## VP2O7 (P-1)
r2SCAN+U results
formation enthalpy: -2.46 eV/atom

## SrSeO$_3$ (P2$_1$/c, monoclinic)
DFT-r2SCAN results
V$_{zz}$ at the Sr nucleus: -4.89 ×10²¹ V/m²
η$_Q$(Sr): 0.53
modulus of the strontium nuclear quadrupole coupling e²Qq/h: 36.1 MHz
Sr NQR frequency ν$_{NQR}$ (highest line): 5.87 MHz
V$_{zz}$ at the Se nucleus: -35.4 ×10²¹ V/m²
η$_Q$(Se): 0.06

## RbMn$_3$AlO$_8$ (Cm, monoclinic)
r2SCAN+U results
electron effective mass along b: 5.5 m_0
electron effective mass along the a axis: 14 m_0

## Ca3Ni2Si4 (C2/m)
DFT-r2SCAN results
unscreened Drude plasma energy: 3.53 eV
minimum unscreened plasma energy over polarizations: 2.55 eV
energy of the lowest-lying plasmon: 14.21 eV
total solar absorptance of an opaque surface: 49 %
visible light transmittance of a 10 nm film: 40 %
energy width ΔE of the hyperbolic window: 0.00 eV

## C4H18CaCl2O8 (C2/c)
r2SCAN+rVV10 results
convex hull distance ΔE$_{hull}$: 95 meV per atom
cohesive energy: 4.02 eV/atom
ρ$_{calc}$: 1.70 g/cm3

## Ag$_4$CdGe$_2$S$_7$ (Cc, monoclinic)
DFT-r2SCAN results
remark: signs depend on the cell's orientation
piezoelectric stress coefficient e$_{31}$: 0.16 C/m²
piezoelectric stress coefficient e$_{32}$: -0.21 C/m²
piezoelectric stress coefficient e$_{33}$: -0.18 C/m²
piezoelectric stress coefficient e$_{35}$: 0.24 C/m²

## Al$_3$AsSb$_2$ (Cm, monoclinic)
DFT-HSE06 results
mean density of states in a window of roughly ±0.2 eV centred on E$_F$: 0.404 states/eV per atom

## (0001) Ti$_3$W$_4$ surface (R$\bar{3}$m, rhombohedral), 12.7 Å film
DFT-r2SCAN results
surface energy: 3.30 J/m^2

## RbAg$_3$Se$_2$ (C2/m, monoclinic)
DFT-r2SCAN results
C11: 63.3 GPa
C12: 21.3 GPa
C13: 21.9 GPa
C22: 62.1 GPa
C23: 22.3 GPa
C33: 42.4 GPa

## Ca$_8$ZnCo$_3$Si$_8$O$_{28}$ (P$\bar{4}$, tetragonal)
DFT-HSE06 results
largest magnitude of the magnetisation integrated over one Co-centred atomic sphere: 2.51 Bohr magnetons

## HfRuPtZn (F$\bar{4}$3m, cubic)
DFT-r2SCAN results
C11: 294 GPa
C12: 163 GPa
C44: 107 GPa

## CaIrTeO$_6$ (P$\bar{3}$1c, trigonal)
DFT-r2SCAN results
F$_{vib}$ including zero-point energy at 50 K: 70 meV per atom
F$_{vib}$ including zero-point energy at 100 K: 69 meV per atom
F$_{vib}$ including zero-point energy at 200 K: 61 meV per atom
F$_{vib}$ including zero-point energy at 298 K: 45 meV per atom
F$_{vib}$ including zero-point energy at 600 K: -37 meV per atom
F$_{vib}$ including zero-point energy at 1000 K: -201 meV per atom

## V$_2$NiB$_2$ (P4/mbm, tetragonal)
DFT-r2SCAN results
bulk modulus B$_0$: 279 GPa

## Sc$_6$PN$_2$S$_3$ (C2/m, monoclinic)
DFT-r2SCAN results
average Sc Bader charge: 1.70 e
average P Bader charge: -1.82 e
average N Bader charge: -2.01 e
average S Bader charge: -1.46 e

## ThAs$_2$ (Pnma, orthorhombic)
DFT-r2SCAN results
mean energy of the filled arsenic 4p states measured from the Fermi level: -2.67 eV

## CuBSeS (Cc, monoclinic), sulfur vacancy (VS)
r2SCAN with HSE06 band edges results
luminescence band width at room temperature for capture of a hole by the defect with charge -1: 0.27 eV

## Ca$_5$Ga$_3$ (I4/mcm, tetragonal)
DFT-r2SCAN results
(ρλ)_max (worst transport axis): 36.8 ×10⁻¹⁶ Ω m²
charge-current spin polarization P$_j$: 19 %

## ordered Hf$_{0.5}$Ti$_{0.5}$In$_{0.5}$Ga$_{0.5}$ (P4mm, tetragonal)
RPA@r2SCAN results
formation enthalpy: -0.34 eV/atom

## Ta$_5$Te$_4$ (I4/m, tetragonal)
DFT-PBEsol results
formation enthalpy: -0.19 eV/atom

## Na$_2$BeB$_2$O$_5$ (C2/c, monoclinic), at 300 K
DFT-r2SCAN results
κ$_{ph}$: 2.9 W/mK
k$_L$ (no isotope scattering): 3.0 W/mK
lattice thermal conductivity of a polycrystal with 100 nm grains: 2.5 W/mK
thermal diffusivity due to phonons: 1.2 mm²/s
heat capacity at constant volume (C$_v$): 2.47 MJ/(m³ K)
heat-capacity-weighted phonon–phonon linewidth in per cent of frequency: 3.1

## rock-salt VC (Fm-3m)
DFT-r2SCAN results
formation enthalpy: -0.53 eV/atom
experiment: formation enthalpy = -100.9 kJ/mol (298 K)

## InSiSe (R-3m)
r2SCAN+rVV10 results
average In Bader charge: 0.85 e
average Si Bader charge: -0.08 e
average Se Bader charge: -0.76 e

## (101) LaAuGa surface (Imm2, orthorhombic), La-terminated, with La and 2 Ga beneath
DFT-r2SCAN results
vacuum work function: 2.33 eV

## IrS$_2$ (Pnma, orthorhombic)
DFT-HSE06 results
theoretical min. direct gap: 1.18 eV
experiment: optical gap = 0.9 eV (orthorhombic, polycrystal, p-type)